Computed values

crystal & symmetry & case & observed & functional & remark & result \\
\hline
Sn$_6$Au$_3$Ni$_2$Co(100) surface & C2/m, #12 & 12.7 Å thick film & - & PBEsol & - & N(E) within ~0.2 eV of E$_F$ 0.606 states/eV per atom \\
Ag$_3$Ge$_5$As$_6$ & I$\bar{4}$3m, #217 & - & - & HSE06 & - & V/N 22 Å3/atom \\
Pd & Fm-3m & - & C44 71.6 GPa (single crystal, 298 K) & BLYP & - & elastic stiffness c33 153 GPa; elastic stiffness c44 48.6 GPa; elastic stiffness c66 48.6 GPa \\
SrKBAs$_2$O$_8$(110) surface & Cc, #9 & - & - & r²SCAN & may be polar & surface energy 0.7 J/m2 \\
AgSn3 & R-3c & - & - & a learned potential, harmonic, on a structure that the potential relaxed and DFT didn't & - & lowest Γ-point optical phonon frequency from a machine-learned potential (negative if imaginary) -20 cm-1; ω$_{max}$(Γ) (MLIP, no LO-TO splitting) 125 cm-1; minimum phonon frequency over cell-doubling q-points with a machine-learned interatomic potential (negative values denote imaginary frequencies) -19 cm-1; largest imaginary phonon frequency from a machine-learning potential (given as negative, 0 if none) -20 cm-1; upper limit of the phonon spectrum predicted by an ML potential 126 cm-1 \\
CaLu2O4 & Fd-3m & - & - & PBEsol & - & K$_0$ 128 GPa \\
Zn$_9$Y$_2$Ca & R$\bar{3}$m, #166 & - & - & r²SCAN & - & G-modulus 41.1 GPa; Young's modulus (Y) 104 GPa; Poisson ratio 0.27; mass per unit volume 6.20 g/cm3; inverse volume compressibility 74.1 GPa; universal anisotropy index (5G_V/G$_R$ + K$_V$/K$_R$ − 6) 0.05 \\
In$_3$ZnAsTe$_4$ & P1, #1 & hole carriers & - & r²SCAN with spin–orbit coupling & The undoped crystal's own electrons and holes change the coefficient by 10 μV/K or more up to 10¹⁸ per cm³ at 900 K, and the second set's often at heavier doping and lower temperature too. Those values hang on the gap, and on giving electrons and holes the same relaxation time. r2SCAN usually makes a gap too narrow. HSE06 gives these bands a gap of 1.20 eV & 900 K Seebeck coefficient when doped to 1e+18 carriers per cubic centimeter 594 uV/K; 900 K Seebeck coefficient when doped to 1e+19 carriers per cubic centimeter 418 uV/K; 900 K Seebeck coefficient when doped to 1e+20 carriers per cubic centimeter 229 uV/K; 900 K Seebeck coefficient when doped to 1e+21 carriers per cubic centimeter 83 uV/K \\
AlZn$_{11}$Ca & C2/m, #12 & - & - & r²SCAN & - & number of electrons in occupied 3d states per Zn atom 10; mean energy of the filled zinc 3d states measured from the Fermi level -7.82 eV; number of electrons in occupied 3p states per Al atom 3.6; mean energy of the filled aluminum 3p states measured from the Fermi level -4.00 eV \\
NiZr$_2$La & P4/mmm, #123 & - & - & PET-OMat-S (machine-learned potential) & - & heat of formation -0.1 eV per atom \\
Ni$_{54}$Ti$_{27}$Hf$_{19}$ metallic glass & - & - & - & r²SCAN & a learned potential made the glass & mass density ρ$_m$ 9.209 g/cm3; mean number of nearest neighbours 12.2; mean bond length ⟨d⟩ 2.720 Å; formation energy per atom -0.332 eV per atom \\
CsCuICl6 & P1 & - & - & r²SCAN+rVV10 & - & Cu local moment 0.55 μ_B \\
NH$_4$LiBeF$_4$ & Pna2$_1$, #33 & n-type carriers & - & r²SCAN with spin–orbit coupling & - & 600 K Seebeck coefficient when doped to 1e+18 carriers per cubic centimeter -527 uV/K; 600 K Seebeck coefficient when doped to 1e+19 carriers per cubic centimeter -330 uV/K; 600 K Seebeck coefficient when doped to 1e+20 carriers per cubic centimeter -150 uV/K \\
TaSr$_3$LiO$_6$ & R$\bar{3}$c, #167 & n-type carriers & - & HSE06 with spin–orbit coupling & - & 600 K Seebeck coefficient when doped to 1e+18 carriers per cubic centimeter -713 uV/K; 600 K Seebeck coefficient when doped to 1e+19 carriers per cubic centimeter -515 uV/K; 600 K Seebeck coefficient when doped to 1e+20 carriers per cubic centimeter -318 uV/K; 600 K Seebeck coefficient when doped to 1e+21 carriers per cubic centimeter -131 uV/K \\
FrCmO$_2$ & P6$_3$/mmc, #194 & - & - & r²SCAN shifted to the HSE06 gap & - & refractive index for 589 nm light polarised normal to the c axis 2.15; RI at 589 nm (along c) 2.06 \\
VNiMg$_{14}$O$_{16}$ & Pmmm, #47 & - & - & r²SCAN+U & - & energy above hull (E$_{hull}$) 32 meV per atom; mass per unit volume 3.92 g/cm3 \\